{"formula": "Cs2Pm2PaSe6", "sg": "C2/m", "xc": "r²SCAN+rVV10", "remark": "4f levels left out", "convex hull distance ΔE_hull [meV/atom]": 0.0, "ρ [g cm⁻³]": 5.26, "net magnetic moment excluding 4f moments [μB per formula unit]": 1, "ΔHf (incl. SOC) [eV per atom]": -1.918}
{"formula": "rhombohedral Y₂(SO₄)₃ (yttrium sulfate)", "sg": "No. 167", "case": "(0001) face, top layer Y, then 3 O, from the bulk band edges", "xc": "HSE06", "surface electron affinity [eV]": 0.60}
{"formula": "amorphous 52SnO₂–35ZnO–13WO₃ (mol%)", "xc": "r²SCAN+rVV10", "remark": "a learned potential made the glass", "amorphous limit of thermal conductivity (Cahill–Pohl) at 300 K [W/mK]": 0.91, "Cahill-Pohl minimum thermal conductivity at high temperature [W/mK]": 1.0, "longitudinal elastic wave speed [km s⁻¹]": 4.76, "shear-wave velocity VS [km s⁻¹]": 2.47}
{"formula": "tetragonal Nb₂PdRh", "sg": "No. 123", "xc": "r2SCAN", "4d-projected local density of states at the Fermi level per eV per niobium atom": 1.07, "4d-projected local density of states at the Fermi level per eV per rhodium atom": 0.49, "4d-projected local density of states at the Fermi level per eV per palladium atom": 0.32}
{"formula": "CsBrF2", "sg": "P63/mmc", "case": "on the lattice of CsIF2", "xc": "r2SCAN", "C11 [GPa]": 15.42, "C12 [GPa]": 8.62, "C13 [GPa]": 7.86, "C33 [GPa]": 14.27, "C44 [GPa]": -0.21}
{"formula": "orthorhombic B₂CoTi₂", "sg": "No. 65", "xc": "r2SCAN", "elastic tensor component C44 [GPa]": 159, "elastic tensor component C55 [GPa]": 223, "elastic tensor component C66 [GPa]": 151}
{"formula": "KRb2CuO2", "sg": "I4/mmm", "xc": "SOGGA", "K0 [GPa]": 31}
{"formula": "orthorhombic Co₃IrMo₄", "sg": "No. 25", "xc": "SevenNet-0 (machine-learned potential)", "ΔH_mix relative to MoIr (Pmma) and MoCo (Pmma) [meV/atom]": 19.64}
{"formula": "tetragonal K₂O₁₂P₄Sr", "sg": "No. 82", "case": "H interstitial (Hᵢ), in the growth that favours it most", "xc": "r²SCAN with HSE06 band edges", "defect formation enthalpy with the Fermi energy at midgap [eV]": 1.41}
{"formula": "tetragonal Br₅Cs₃I₂Tl₂", "sg": "No. 139", "xc": "r²SCAN+rVV10", "Re εr at 633 nm wavelength": 4.0, "optical dielectric constant (imaginary part, 633 nm)": 1.5}
{"formula": "trigonal AgBr₆TeTl", "sg": "No. 149", "xc": "r²SCAN shifted to the HSE06 gap with spin–orbit coupling", "index of refraction at 589 nm for light polarized perpendicular to the c-axis": 2.70, "nc(589 nm)": 2.63}
{"formula": "C10H22Cl6Ga2Se2", "sg": "P-1", "xc": "r²SCAN+rVV10", "elastic tensor component C45 [GPa]": -0.2, "elastic tensor component C46 [GPa]": 0.5, "elastic tensor component C56 [GPa]": 1.5}